DFT-r2SCAN predicts that CaCoOS (space group P6$_{3}$mc) has a θ$_{CW}$ of -246 K.
DFT-r2SCAN predicts that Gd2O2Se (space group P63/mmc) has a θ$_{CW}$ of -30 K.
r2SCAN+U gives MnO$_{6}$SbV (space group Pbcn) a θ$_{CW}$ of 5.5 K.
DFT-r2SCAN predicts that Gd(SO3)F (space group P21/m) has a θ$_{CW}$ of -1.0 K.
DFT-r2SCAN gives Cr$_{4}$Gd$_{4}$O$_{11}$ (space group P1) a θ$_{CW}$ of -128 K.
DFT-r2SCAN predicts that Ti6PdPt (space group Pm-3) has a θ$_{CW}$ of 100 K.
DFT-r2SCAN predicts that FeLi$_{4}$N$_{2}$ (space group P$\bar{1}$) has a θ$_{CW}$ of -1190 K.
DFT-r2SCAN predicts that IrNa$_{4}$O$_{5}$ (space group P$\bar{1}$) has a θ$_{CW}$ of -130 K.
r2SCAN+U+rVV10 gives CsCrSnCl6 (space group P312) a θ$_{CW}$ of -11 K.
r2SCAN+U predicts that F$_{11}$Li$_{6}$OV$_{2}$ (space group P1) has a θ$_{CW}$ of 134 K.
r2SCAN+rVV10 predicts that C$_{4}$H$_{14}$MnN$_{8}$O$_{6}$ (space group P$\bar{1}$) has a θ$_{CW}$ of -3.9 K.
DFT-r2SCAN gives CrPd$_{3}$Se$_{4}$ (space group P$\bar{4}$3m) (remark: With all its spins parallel, the crystal lies 0.45 meV per spin above this order in r2SCAN, which is far less than in the model. So its spins don't follow the model, and none of these values can be relied on) a θ$_{CW}$ of -85 K.
r2SCAN+rVV10 predicts that C$_{6}$H$_{8}$MnO$_{4}$S$_{2}$ (space group P2$_{1}$2$_{1}$2) has a θ$_{CW}$ of -14 K.
DFT-r2SCAN gives IrSc$_{3}$Si$_{2}$Y$_{3}$ (space group P$\bar{6}$2m) a θ$_{CW}$ of 75 K.
r2SCAN+U gives SrNi3Ti4O12 (space group Im-3) a θ$_{CW}$ of 6.2 K.
DFT-r2SCAN predicts that Co$_{4}$Ga$_{5}$Zn (space group P4/mmm) has a θ$_{CW}$ of 150 K.